## PrRbS2 (#166)
r2SCAN+rVV10 results
rms displacement at 298 K (Rb, c): 0.112 Å
rms displacement at 298 K (Rb, perpendicular to c): 0.132 Å
rms displacement at 298 K (Pr, c): 0.101 Å
rms displacement at 298 K (Pr, perpendicular to c): 0.084 Å
rms displacement at 298 K (S, c): 0.099 Å
rms displacement at 298 K (S, perpendicular to c): 0.096 Å

## Ba2Ca2BiAsO (I4mm)
r2SCAN+rVV10 results
rms displacement at 298 K (As, c): 0.100 Å
rms displacement at 298 K (As, perpendicular to c): 0.097 Å
rms displacement at 298 K (O, c): 0.119 Å
rms displacement at 298 K (O, perpendicular to c): 0.089 Å

## MnIn(BO3)2 (P-1)
r2SCAN+U results
rms displacement at 298 K (Mn, a): 0.056 Å
rms displacement at 298 K (Mn, b): 0.060 Å
rms displacement at 298 K (Mn, c): 0.061 Å
rms displacement at 298 K (In, a): 0.063 Å
rms displacement at 298 K (In, b): 0.063 Å
rms displacement at 298 K (In, c): 0.066 Å

## CuO4Sr (#2)
r2SCAN meta-GGA results
rms displacement at 298 K (Sr, a): 0.091 Å
rms displacement at 298 K (Sr, b): 0.093 Å
rms displacement at 298 K (Sr, c): 0.106 Å
rms displacement at 298 K (Cu, a): 0.095 Å
rms displacement at 298 K (Cu, b): 0.082 Å
rms displacement at 298 K (Cu, c): 0.097 Å

## CoGa3 (#136)
r2SCAN meta-GGA results
rms displacement at 298 K (Co, c): 0.072 Å
rms displacement at 298 K (Co, perpendicular to c): 0.064 Å
rms displacement at 298 K (Ga, c): 0.122 Å
rms displacement at 298 K (Ga, perpendicular to c): 0.107 Å

## η2-AlCu
r2SCAN meta-GGA results
rms displacement at 298 K (Cu, a): 0.082 Å
rms displacement at 298 K (Cu, b): 0.076 Å
rms displacement at 298 K (Cu, c): 0.080 Å
rms displacement at 298 K (Al, a): 0.086 Å
rms displacement at 298 K (Al, b): 0.081 Å
rms displacement at 298 K (Al, c): 0.086 Å

## Cl6MoNa3 (#163)
r2SCAN+U+rVV10 results
rms displacement at 298 K (Na, c): 0.167 Å
rms displacement at 298 K (Na, perpendicular to c): 0.159 Å
rms displacement at 298 K (Mo, c): 0.128 Å
rms displacement at 298 K (Mo, perpendicular to c): 0.125 Å
rms displacement at 298 K (Cl, c): 0.159 Å
rms displacement at 298 K (Cl, perpendicular to c): 0.159 Å

## InMoO6Sr2 (#14)
r2SCAN+U results
rms displacement at 298 K (Mo, a): 0.056 Å
rms displacement at 298 K (Mo, b): 0.058 Å
rms displacement at 298 K (Mo, c): 0.057 Å
rms displacement at 298 K (O, a): 0.088 Å
rms displacement at 298 K (O, b): 0.094 Å
rms displacement at 298 K (O, c): 0.091 Å

## BaNi2O7Sn2 (#139)
r2SCAN+U results
rms displacement at 298 K (O, c): 0.078 Å
rms displacement at 298 K (O, perpendicular to c): 0.079 Å

## Ca2MgPtO6 (P21/c)
r2SCAN meta-GGA results
rms displacement at 298 K (Ca, a): 0.087 Å
rms displacement at 298 K (Ca, b): 0.082 Å
rms displacement at 298 K (Ca, c): 0.087 Å
rms displacement at 298 K (Mg, a): 0.073 Å
rms displacement at 298 K (Mg, b): 0.072 Å
rms displacement at 298 K (Mg, c): 0.071 Å

## chalcomenite (CuSeO3·2H2O)
r2SCAN meta-GGA results
rms displacement at 298 K (Cu, a): 0.104 Å
rms displacement at 298 K (Cu, b): 0.096 Å
rms displacement at 298 K (Cu, c): 0.108 Å
rms displacement at 298 K (H, a): 0.173 Å
rms displacement at 298 K (H, b): 0.163 Å
rms displacement at 298 K (H, c): 0.183 Å

## CaMnO7P2 (#2)
r2SCAN+U results
rms displacement at 298 K (P, a): 0.079 Å
rms displacement at 298 K (P, b): 0.070 Å
rms displacement at 298 K (P, c): 0.073 Å
rms displacement at 298 K (O, a): 0.103 Å
rms displacement at 298 K (O, b): 0.092 Å
rms displacement at 298 K (O, c): 0.095 Å

## Cu3Zn(OH)6Cl2 (R-3m)
r2SCAN meta-GGA results
rms displacement at 298 K (Cu, c): 0.105 Å
rms displacement at 298 K (Cu, perpendicular to c): 0.092 Å
rms displacement at 298 K (Zn, c): 0.083 Å
rms displacement at 298 K (Zn, perpendicular to c): 0.110 Å
rms displacement at 298 K (O, c): 0.107 Å
rms displacement at 298 K (O, perpendicular to c): 0.095 Å

## Ge2Rh2Y (#139)
r2SCAN meta-GGA results
rms displacement at 298 K (Y, c): 0.090 Å
rms displacement at 298 K (Y, perpendicular to c): 0.081 Å
rms displacement at 298 K (Rh, c): 0.081 Å
rms displacement at 298 K (Rh, perpendicular to c): 0.062 Å
rms displacement at 298 K (Ge, c): 0.069 Å
rms displacement at 298 K (Ge, perpendicular to c): 0.072 Å

## SrWF5 (C2/c)
r2SCAN+U results
rms displacement at 298 K (Sr, a): 0.091 Å
rms displacement at 298 K (Sr, b): 0.099 Å
rms displacement at 298 K (Sr, c): 0.103 Å
rms displacement at 298 K (W, a): 0.085 Å
rms displacement at 298 K (W, b): 0.090 Å
rms displacement at 298 K (W, c): 0.088 Å

## Se4SiZn2 (#121)
r2SCAN meta-GGA results
rms displacement at 298 K (Zn, c): 0.117 Å
rms displacement at 298 K (Zn, perpendicular to c): 0.112 Å
rms displacement at 298 K (Si, c): 0.088 Å
rms displacement at 298 K (Si, perpendicular to c): 0.098 Å
rms displacement at 298 K (Se, c): 0.105 Å
rms displacement at 298 K (Se, perpendicular to c): 0.099 Å

## B2CNi2Pr (#139)
r2SCAN meta-GGA results
rms displacement at 298 K (C, c): 0.077 Å
rms displacement at 298 K (C, perpendicular to c): 0.073 Å

## Mg4Te3S (Pmn21)
r2SCAN+rVV10 results
rms displacement at 298 K (Mg, a): 0.133 Å
rms displacement at 298 K (Mg, b): 0.134 Å
rms displacement at 298 K (Mg, c): 0.138 Å
rms displacement at 298 K (Te, a): 0.125 Å
rms displacement at 298 K (Te, b): 0.125 Å
rms displacement at 298 K (Te, c): 0.127 Å

## K2Pd3Se4 (#70)
r2SCAN+rVV10 results
rms displacement at 298 K (K, a): 0.190 Å
rms displacement at 298 K (K, b): 0.186 Å
rms displacement at 298 K (Pd, a): 0.131 Å
rms displacement at 298 K (Pd, b): 0.135 Å

## LiNbO2 (P63/mmc)
r2SCAN meta-GGA results
rms displacement at 298 K (Li, c): 0.100 Å
rms displacement at 298 K (Li, perpendicular to c): 0.119 Å
rms displacement at 298 K (Nb, c): 0.051 Å
rms displacement at 298 K (Nb, perpendicular to c): 0.043 Å
rms displacement at 298 K (O, c): 0.063 Å
rms displacement at 298 K (O, perpendicular to c): 0.064 Å

## BrH3Li4O3 (#11)
r2SCAN meta-GGA results
rms displacement at 298 K (Li, a): 0.137 Å
rms displacement at 298 K (Li, b): 0.148 Å
rms displacement at 298 K (Li, c): 0.157 Å
rms displacement at 298 K (O, a): 0.125 Å
rms displacement at 298 K (O, b): 0.135 Å
rms displacement at 298 K (O, c): 0.144 Å

## Ac3Ga5O14Pb (#150)
r2SCAN meta-GGA results
rms displacement at 298 K (O, c): 0.096 Å
rms displacement at 298 K (O, perpendicular to c): 0.107 Å

## Al2CoY (#63)
r2SCAN meta-GGA results
rms displacement at 298 K (Al, a): 0.077 Å
rms displacement at 298 K (Al, b): 0.093 Å
rms displacement at 298 K (Al, c): 0.074 Å

## Ca3GeN3 (#148)
r2SCAN meta-GGA results
rms displacement at 298 K (Ca, c): 0.083 Å
rms displacement at 298 K (Ca, perpendicular to c): 0.079 Å
rms displacement at 298 K (Ge, c): 0.066 Å
rms displacement at 298 K (Ge, perpendicular to c): 0.064 Å
rms displacement at 298 K (N, c): 0.093 Å
rms displacement at 298 K (N, perpendicular to c): 0.078 Å

## AgSSe2SrY (#63)
r2SCAN meta-GGA results
rms displacement at 298 K (S, a): 0.091 Å
rms displacement at 298 K (S, b): 0.101 Å
rms displacement at 298 K (S, c): 0.093 Å

## CaCrO(AsO4) (C2/c)
r2SCAN+U results
rms displacement at 298 K (Ca, a): 0.096 Å
rms displacement at 298 K (Ca, b): 0.072 Å
rms displacement at 298 K (Ca, c): 0.126 Å
rms displacement at 298 K (Cr, a): 0.064 Å
rms displacement at 298 K (Cr, b): 0.063 Å
rms displacement at 298 K (Cr, c): 0.059 Å

## Bi2FeO8Pd3 (#2)
r2SCAN+U results
rms displacement at 298 K (Bi, a): 0.080 Å
rms displacement at 298 K (Bi, b): 0.080 Å
rms displacement at 298 K (Bi, c): 0.080 Å
rms displacement at 298 K (Fe, a): 0.070 Å
rms displacement at 298 K (Fe, b): 0.074 Å
rms displacement at 298 K (Fe, c): 0.079 Å

## Ca2O4Sn (#74)
r2SCAN meta-GGA results
rms displacement at 298 K (O, a): 0.080 Å
rms displacement at 298 K (O, b): 0.087 Å
rms displacement at 298 K (O, c): 0.080 Å

## BrCsI2 (#62)
r2SCAN+rVV10 results
rms displacement at 298 K (Br, a): 0.180 Å
rms displacement at 298 K (Br, b): 0.204 Å
rms displacement at 298 K (Br, c): 0.190 Å

## CaH4N12P6 (#64)
r2SCAN meta-GGA results
rms displacement at 298 K (N, a): 0.081 Å
rms displacement at 298 K (N, b): 0.075 Å
rms displacement at 298 K (N, c): 0.077 Å
rms displacement at 298 K (H, a): 0.117 Å
rms displacement at 298 K (H, b): 0.229 Å
rms displacement at 298 K (H, c): 0.131 Å

## AuLaSrTe3 (#62)
r2SCAN+rVV10 results
rms displacement at 298 K (Au, a): 0.155 Å
rms displacement at 298 K (Au, b): 0.208 Å
rms displacement at 298 K (Au, c): 0.158 Å
rms displacement at 298 K (Te, a): 0.118 Å
rms displacement at 298 K (Te, b): 0.114 Å
rms displacement at 298 K (Te, c): 0.109 Å

## alpha-MgPd3 (I4/mmm)
r2SCAN meta-GGA results
rms displacement at 298 K (Mg, c): 0.093 Å
rms displacement at 298 K (Mg, perpendicular to c): 0.092 Å
rms displacement at 298 K (Pd, c): 0.082 Å
rms displacement at 298 K (Pd, perpendicular to c): 0.082 Å